{"formula": "Cu₅Rh₃", "sg": "Cmmm", "xc": "DFT-LDA", "density of states within about 0.4 eV of the Fermi level [states/eV per atom]": 1.131, "largest spin moment on one atom [μB]": 0.025}